DFT results

## Pd5 Te3 in P321, no. 150
r2SCAN+rVV10 results
cell volume V (48 atoms): 981.1 Å³

## Ti2Zn2Sn in Cmmm
DFT (r2SCAN) results
cell volume V (10 atoms): 165.2 Å³

## Ag1 Al3 Au2 Sc3 in P31c, no. 159
r2SCAN+D3(BJ)-ATM results
cell volume V (18 atoms): 328.4 Å³

## As1 Cr1 Cs1 in P4/nmm, no. 129
DFT (r2SCAN) results
cell volume V: 176.5 Å³
number of atoms in the cell: 6